| compound | space group | method | remark | result |
|---|---|---|---|---|
| Ge1 Se3 Te1 Zr1 | Cmc2_1, #36 | HSE06 with spin–orbit coupling | - | intrinsic electrical conductivity divided by the relaxation time at 600 K 0.0012 ×10¹⁸ per Ω m s; intrinsic electrical conductivity divided by the relaxation time at 900 K 0.033 ×10¹⁸ per Ω m s |
| Ag2S3 | Fdd2 | HSE06 with spin–orbit coupling | - | intrinsic electrical conductivity divided by the relaxation time at 900 K 0.00016 ×10¹⁸ per Ω m s |
| Cu2SnSe2S | Cmc21 | r2SCAN with spin–orbit coupling | The undoped crystal's own electrons and holes change the coefficient by 10 μV/K or more up to 10¹⁹ per cm³ at 300 K, up to 10²⁰ at 600 K and up to 10²⁰ at 900 K, and the second set's often at heavier doping and lower temperature too. Those values, of which some even have their sign reversed, hang on the gap, and on giving electrons and holes the same relaxation time. r2SCAN usually makes a gap too narrow. HSE06 gives these bands a gap of 0.43 eV | conductivity-to-relaxation-time ratio (undoped, a direction, 300 K) 0.38 ×10¹⁸ per Ω m s; conductivity-to-relaxation-time ratio (undoped, a direction, 600 K) 1.3 ×10¹⁸ per Ω m s; conductivity-to-relaxation-time ratio (undoped, a direction, 900 K) 2.6 ×10¹⁸ per Ω m s; ratio of b-axis electrical conductivity to relaxation time at room temperature without doping 0.75 ×10¹⁸ per Ω m s; ratio of b-axis electrical conductivity to relaxation time at 600 K without doping 2.1 ×10¹⁸ per Ω m s; ratio of b-axis electrical conductivity to relaxation time at 900 K without doping 4.4 ×10¹⁸ per Ω m s |
| Cd2 S1 Te1 | I-42d, #122 | HSE06 with spin–orbit coupling | - | conductivity-to-relaxation-time ratio (undoped, a direction, 900 K) 0.00035 ×10¹⁸ per Ω m s; intrinsic σ/τ along c at 900 K 0.00037 ×10¹⁸ per Ω m s |
| Be1 Cu2 Sn1 Te4 | I-4, #82 | HSE06 with spin–orbit coupling | - | conductivity-to-relaxation-time ratio (undoped, a direction, 300 K) 2e-05 ×10¹⁸ per Ω m s; conductivity-to-relaxation-time ratio (undoped, a direction, 600 K) 0.017 ×10¹⁸ per Ω m s; conductivity-to-relaxation-time ratio (undoped, a direction, 900 K) 0.21 ×10¹⁸ per Ω m s; intrinsic σ/τ along c at room temperature 1.8e-05 ×10¹⁸ per Ω m s; intrinsic σ/τ along c at 600 K 0.015 ×10¹⁸ per Ω m s; intrinsic σ/τ along c at 900 K 0.19 ×10¹⁸ per Ω m s |
| Ag1 F1 Se1 Sn1 | P4/nmm, #129 | HSE06 with spin–orbit coupling | - | conductivity-to-relaxation-time ratio (undoped, a direction, 900 K) 0.0026 ×10¹⁸ per Ω m s; intrinsic σ/τ along c at 900 K 0.00073 ×10¹⁸ per Ω m s |
| Rh2UO6 | P42/mnm | r2SCAN with spin–orbit coupling | The undoped crystal's own electrons and holes change the coefficient by 10 μV/K or more up to 10¹⁹ per cm³ at 600 K and up to 10²⁰ at 900 K, and the second set's often at heavier doping and lower temperature too. Those values hang on the gap, and on giving electrons and holes the same relaxation time. r2SCAN usually makes a gap too narrow. HSE06 gives these bands a gap of 1.96 eV | intrinsic electrical conductivity divided by the relaxation time at room temperature 0.00072 ×10¹⁸ per Ω m s; intrinsic electrical conductivity divided by the relaxation time at 600 K 0.19 ×10¹⁸ per Ω m s; intrinsic electrical conductivity divided by the relaxation time at 900 K 1.2 ×10¹⁸ per Ω m s |
| chalcopyrite CuBSe2 | I-42d, #122 | r2SCAN with spin–orbit coupling | - | intrinsic electrical conductivity divided by the relaxation time at 900 K 0.00015 ×10¹⁸ per Ω m s |
| Au2 S1 Se1 | Cm, #8 | HSE06 with spin–orbit coupling | - | undoped electrical conductivity over relaxation time along the best-conducting direction at room temperature 9.4e-05 ×10¹⁸ per Ω m s; undoped electrical conductivity over relaxation time along the best-conducting direction at 600 K 0.056 ×10¹⁸ per Ω m s; undoped electrical conductivity over relaxation time along the best-conducting direction at 900 K 0.61 ×10¹⁸ per Ω m s; second-highest principal conductivity over scattering time at room temperature without doping 7.1e-05 ×10¹⁸ per Ω m s; second-highest principal conductivity over scattering time at 600 K without doping 0.046 ×10¹⁸ per Ω m s; second-highest principal conductivity over scattering time at 900 K without doping 0.52 ×10¹⁸ per Ω m s |
| Al1 In1 Se2 | C2/c, #15 | r2SCAN with spin–orbit coupling | The undoped crystal's own electrons and holes change the coefficient by 10 μV/K or more up to 10¹⁸ per cm³ at 600 K and up to 10¹⁹ at 900 K, and the second set's often at heavier doping and lower temperature too. Those values, of which some even have their sign reversed, hang on the gap, and on giving electrons and holes the same relaxation time. r2SCAN usually makes a gap too narrow. HSE06 gives these bands a gap of 0.56 eV | intrinsic electrical conductivity divided by the relaxation time at room temperature 0.0012 ×10¹⁸ per Ω m s; intrinsic electrical conductivity divided by the relaxation time at 600 K 0.11 ×10¹⁸ per Ω m s; intrinsic electrical conductivity divided by the relaxation time at 900 K 0.67 ×10¹⁸ per Ω m s |
| tantalum nickel sulfide | Cmcm, #63 | r2SCAN with spin–orbit coupling | The undoped crystal's own electrons and holes change the coefficient by 10 μV/K or more up to 10²⁰ per cm³ at 300 K, up to 10²⁰ at 600 K and up to 10²¹ at 900 K, and the second set's often at heavier doping and lower temperature too. Those values, of which some even have their sign reversed, hang on the gap, and on giving electrons and holes the same relaxation time. r2SCAN usually makes a gap too narrow. HSE06 gives these bands a gap of 0.46 eV | intrinsic σ/τ along c at room temperature 2.3 ×10¹⁸ per Ω m s; intrinsic σ/τ along c at 600 K 5.1 ×10¹⁸ per Ω m s; intrinsic σ/τ along c at 900 K 7.1 ×10¹⁸ per Ω m s |
| In1 Sc1 Se3 | Cmc2_1, #36 | r2SCAN with spin–orbit coupling | The undoped crystal's own electrons and holes change the coefficient by 10 μV/K or more up to 10¹⁹ per cm³ at 900 K, and the second set's often at heavier doping and lower temperature too. Those values hang on the gap, and on giving electrons and holes the same relaxation time. r2SCAN usually makes a gap too narrow. HSE06 gives these bands a gap of 1.29 eV | intrinsic electrical conductivity divided by the relaxation time at 600 K 0.0021 ×10¹⁸ per Ω m s; intrinsic electrical conductivity divided by the relaxation time at 900 K 0.056 ×10¹⁸ per Ω m s |
| As1 S1 Y1 | Pnma, #62 | r2SCAN with spin–orbit coupling | The undoped crystal's own electrons and holes change the coefficient by 10 μV/K or more up to 10¹⁹ per cm³ at 300 K, up to 10¹⁹ at 600 K and up to 10²⁰ at 900 K, and the second set's often at heavier doping and lower temperature too. Those values, of which some even have their sign reversed, hang on the gap, and on giving electrons and holes the same relaxation time. r2SCAN usually makes a gap too narrow | conductivity-to-relaxation-time ratio (undoped, a direction, 300 K) 0.040 ×10¹⁸ per Ω m s; conductivity-to-relaxation-time ratio (undoped, a direction, 600 K) 0.16 ×10¹⁸ per Ω m s; conductivity-to-relaxation-time ratio (undoped, a direction, 900 K) 0.36 ×10¹⁸ per Ω m s; ratio of b-axis electrical conductivity to relaxation time at room temperature without doping 5.2 ×10¹⁸ per Ω m s; ratio of b-axis electrical conductivity to relaxation time at 600 K without doping 20 ×10¹⁸ per Ω m s; ratio of b-axis electrical conductivity to relaxation time at 900 K without doping 37 ×10¹⁸ per Ω m s |